When Hf2NbN3(001) (Cmcm) (film thickness 8.9 Å) is calculated with LDA, the work function is 2.62 eV.
We ran LDA on an isolated sheet of vanadium disulfide (remark: doubtful) and found that its work function is 6.22 eV.
When FeNiB2(100) (Pmn2_1) (film thickness 7.7 Å) is calculated with PBE (remark: doubtful), the work function is 5.08 eV.
When ThIrGe3(100) (Cmmm) is calculated with r2SCAN+rVV10, the work function is 5.09 eV.
When an isolated sheet of VNbS4 is calculated with PBEsol, the work function is 6.00 eV.
We ran PBEsol on Ti2CN(010) (Pmmn) (film thickness 6.4 Å) and found that its work function is 3.51 eV.
When a sheet of FeS is calculated with PBE, the work function is 4.86 eV.
When LuIrPo(110) (F-43m) is calculated with r2SCAN+rVV10, the work function is 3.70 eV.
When the (111) surface of Cu (Fm-3m) is measured, the work function is 4.88 eV (fcc, single crystal, (111) face). We ran PBE+D3 on copper(111) (film thickness 8.4 Å) and found that its work function is 4.77 eV.
We ran LDA on Zr2IrAuSn2(11-20) (R3m) (film thickness 9.0 Å) and found that its work function is 4.16 eV.
We ran SCAN on tantalum arsenide(100) (I4_1md) (film thickness 8.6 Å) and found that its work function is 4.90 eV.
We ran PBE on a (110) film of NiPt (about 12 Å thick ({100} on the underlying cubic axes), with Cu for the outermost Pt) and found that its work function is 4.68 eV.
We ran PBE on the (101) surface of Ba2Bi (I4/mmm) and found that its work function is 2.15 eV.
We ran r2SCAN on the (20-21) surface of HfZr2 (P6/mmm) and found that its work function is 3.19 eV.
When LaPd2Tl(110) (Fm-3m) is calculated with r2SCAN, the work function is 2.94 eV.
We ran r2SCAN on the (111) surface of B2 YAu (Pm-3m) and found that its work function is 3.02 eV.
When TaW2Mo2(100) (C2/m) (film thickness 19.4 Å) is calculated with PBEsol, the work function is 4.43 eV.
We ran r2SCAN on Ho3Ir(111) (Pnma) and found that its work function is 2.96 eV.
In experiments on CoSi (P213), the work function is 4.87 eV (polycrystal). When B20 cobalt monosilicide(001) (film thickness 8.8 Å) is calculated with PBE, the work function is 4.51 eV.
When HfAu2Zn(331) (Fm-3m) is calculated with r2SCAN+rVV10, the work function is 4.58 eV.
When a sheet of HfZrSe10 (+0.5% biaxial strain in its plane) is calculated with PBEsol (remark: doubtful), the work function is 5.06 eV.
When the (110) surface of Ti2OsAu2 (I4/mmm) is calculated with r2SCAN+rVV10, the work function is 4.73 eV.
We ran PBE+D3(BJ) on an isolated sheet of MnCo2O6 (C2/m) (layer number N = 1) and found that its work function is 7.75 eV.
We ran PBEsol on a sheet of Cu4S3O and found that its work function is 5.03 eV.